DFT results

Co5 Cu2 (Immm) by PBEsol+DMFT -> Sommerfeld coefficient 126.00 mJ/(mol K²)
Cr2TaNbC4 (Imma), Imma order with 46% unlike pairs by PBEsol+DMFT -> Sommerfeld coefficient 47.000 mJ/(mol K²)
HfNbCSn (P-3m1) by PBEsol+DMFT -> Sommerfeld coefficient 2.676 mJ/(mol K²)
Ga2 Ru1 (P4/mmm) by PBEsol+DMFT -> Sommerfeld coefficient 2.721 mJ/(mol K²)
manganese tetraboride (MnB4) (Immm), -2.4% biaxial strain in the (100) plane by PBEsol+DMFT -> Sommerfeld coefficient 13.845 mJ/(mol K²)
Cu2 Hf1 Ti3 (P4/mmm), on the lattice of Sc3HfCu2 by PBEsol+DMFT -> Sommerfeld coefficient 51.900 mJ/(mol K²)
Pb1 Sb1 Ti4 (P-6m2) by PBEsol+DMFT -> Sommerfeld coefficient 28.458 mJ/(mol K²)
Al1 As1 Ni1 Se1 (R3m) by PBEsol+DMFT -> Sommerfeld coefficient 8.976 mJ/(mol K²)
Ti2NbCu12 (I4/m), at 15 GPa by PBEsol+DMFT -> Sommerfeld coefficient 24.13 mJ/(mol K²)
Co7 Ir2 Ni1 (P3m1), at 10 GPa by PBEsol+DMFT -> Sommerfeld coefficient 126.4 mJ/(mol K²)
Al3 Co1 Cu2 Sc3 (P-62m) by PBEsol+DMFT -> Sommerfeld coefficient 23.535 mJ/(mol K²)
Hf1 Ni1 P1 (Pnma) by PBEsol+DMFT -> Sommerfeld coefficient 3.246 mJ/(mol K²)